First-principles data

Li2NiMn2TiO8 (C2/m)
functional: r2SCAN+U
energy of formation: -2.22 eV/atom

LiTl2US4 (P2/m)
functional: r²SCAN
energy above hull: 16 meV/atom
cohesive energy: 4.06 eV/atom
density: 6.54 g/cm³
formation energy with spin-orbit coupling: -1.151 eV/atom

Ba3Sn2P4 (P2_1/c, monoclinic)
functional: r2SCAN+rVV10
shear modulus: 25.4 GPa
Young's modulus: 63.8 GPa
Poisson ratio: 0.25
density: 4.63 g/cm³
hydrostatic bulk modulus: 42.8 GPa
universal anisotropy index: 0.96

MgSn2Se4 (C2/m, monoclinic)
functional: r2SCAN+rVV10 shifted to the HSE06 gap
refractive index at 589 nm (at 20° from a): 4.06
refractive index at 589 nm (along b): 3.11
refractive index at 589 nm (at 40° from c): 3.51

Sc2Zr5O13 (R3)
functional: r²SCAN
mean on site force constant (Sc): 208 N/m
mean on site force constant (Zr): 331 N/m
mean on site force constant (O): 208 N/m

C14H10ClNO2 (P-1, triclinic)
functional: r2SCAN+rVV10
nearest neighbours (C–H): 1.08 Å
nearest neighbours (C–O): 1.21 Å
nearest neighbours (C–C): 1.37 Å
nearest neighbours (C–N): 1.37 Å
nearest neighbours (C–Cl): 1.73 Å

Na3Tl3GeI8 (R-3m, rhombohedral)
functional: r2SCAN+rVV10
field gradient Vzz (Ge): -0.016 ×10²¹ V/m²
field gradient's asymmetry (Ge): 0.00
quadrupole coupling size (Ge): 0.077 MHz
highest NQR line (Ge): 0.013 MHz

PtAu4Zn5 (P4/mmm, tetragonal)
functional: r²SCAN
reflectance (450 nm): 57 %
reflectance (550 nm): 67 %
reflectance (633 nm): 82 %
reflectance (650 nm): 84 %

CuAuIn2S4 (Fmm2)
functional: r²SCAN
remark: signs depend on the cell's orientation
piezoelectric strain coefficient (d15): -14.6 pC/N
piezoelectric strain coefficient (d24): 1.7 pC/N
piezoelectric strain coefficient (d31): -0.8 pC/N
piezoelectric strain coefficient (d32): 0.5 pC/N
piezoelectric strain coefficient (d33): -7.7 pC/N

Ca2RhIrSi2 (Ibam, orthorhombic)
functional: r²SCAN
states at Fermi level with spin-orbit coupling: 0.45 per eV per atom
cohesive energy with spin-orbit coupling: 5.06 eV/atom

MgRu2O6 (P4_2/mnm, tetragonal)
functional: r2SCAN+U
bulk modulus: 202 GPa

Li3Ca2PtO6 (C2/m, monoclinic)
functional: HSE06
theoretical band gap: 1.08 eV

Hf2Pd5Pt5 (C2/m, monoclinic)
functional: r²SCAN
mean Bader charge (Hf): 1.96 e
mean Bader charge (Pd): -0.18 e
mean Bader charge (Pt): -0.60 e

Ca2Ir2ZnSn3 (Cm, monoclinic)
functional: r²SCAN
electrons per atom (filled shells, Ir 5d): 8.4
band centre from the Fermi level (filled shells, Ir 5d): -2.51 eV
electrons per atom (filled shells, Zn 3d): 10
band centre from the Fermi level (filled shells, Zn 3d): -7.11 eV
electrons per atom (filled shells, Sn 5s): 1.5
band centre from the Fermi level (filled shells, Sn 5s): -7.74 eV

Ag3SnTe3 (P2_1/c, monoclinic)
functional: HSE06
theoretical least direct gap: 0.86 eV

SiO2 (C2, monoclinic), -2.4% (010) biaxial strain
functional: LDA
lowest optical phonon at the zone centre (negative if imaginary): 35.75 cm⁻¹

Sr2Zr7O16 (R-3)
functional: r²SCAN
density: 5.57 g/cm³
energy above competing phases: -5 meV/atom
cohesive energy: 7.23 eV/atom

(101) Nb5VW4 surface (P4/mmm, tetragonal), d_slab = 12.5 Å
functional: HISS
density of states within about 0.2 eV of the Fermi level: 0.642 states/eV per atom

CoSnCl5F (P1, triclinic)
functional: HISS
net moment: 0.38 μB/atom

BaCaPd2O6 (Amm2)
functional: SevenNet-l3i5+D3(BJ) (machine-learned potential)
shear modulus (Hill average): 56.81 GPa
Young's modulus (Hill average): 148.2 GPa
Poisson's ratio (Hill average): 0.304
longitudinal speed of sound in a polycrystal: 5.614 km/s
transverse speed of sound in a polycrystal: 2.977 km/s
elastic Debye temperature: 425.7 K

Sc4HfN4 (R-3m, rhombohedral), N interstitial (N_i)
functional: r²SCAN
binding energy of one added N atom: 4.74 eV
volume that one added N atom takes up: -3.9 Å³
change of the cell's net moment with one N atom added: 0.00 μB

MgFe2O4 (Imma)
functional: PBEsol
lattice constant b: 5.953 Å
lattice constant c: 8.200 Å

BePuF5 (C2/c)
functional: r²SCAN
energy above hull: 117 meV/atom
cohesive energy: 5.41 eV/atom
density: 4.91 g/cm³
formation energy with spin-orbit coupling: -3.761 eV/atom

MnCo (Pm-3m, cubic)
functional: r²SCAN
energy of formation: -0.12 eV/atom